Computed values

formula, symmetry, case, theory, result
Sc2Rh5AgB2, P4/mbm, -, DFT-r2SCAN, ε_2 at 0.5 eV excluding the intraband (Drude) term 56; ε_2 at 0.75 eV excluding the intraband (Drude) term 25; ε_2 at 1 eV excluding the intraband (Drude) term 15; ε_2 at 1.25 eV excluding the intraband (Drude) term 23; ε_2 at 1.5 eV excluding the intraband (Drude) term 33; ε_2 at 2 eV excluding the intraband (Drude) term 22
spinel ZnAl2S4, -, antisite S on the Al sublattice, r2SCAN with HSE06 band edges, ZPL energy for hole capture by the 0 charge state 1.91 eV; Franck-Condon shift d_FC for capture of a hole by a center of charge 0 0.75 eV; mean phonon energy ħω for hole capture at q = 0 27 meV; Huang–Rhys factor (lower bound) for hole capture in the 0 charge state 28.0; classical barrier ΔE_b for non-radiative hole capture in the 0 charge state 0.46 eV; vertical emission energy for radiative hole capture by the 0 state 1.17 eV
MgAg5Sn, C2/c, -, DFT-r2SCAN, Ag 4d PDOS per atom integrated over occupied states 9.9; Ag 4d-band center vs. E_F (occupied states) -5.07 eV; Sn 5s PDOS per atom integrated over occupied states 1.7; Sn 5s-band center vs. E_F (occupied states) -7.43 eV; Sn 5p PDOS per atom integrated over occupied states 3.3; Sn 5p-band center vs. E_F (occupied states) -3.16 eV
BaMoSe3, P63/mmc, -, PBEsol+DMFT, max. long-lived d moment (PM state) 1.300 μ_B; maximum instantaneous local moment of a d shell 2.117 μ_B; quasiparticle mass enhancement 1/Z 2.805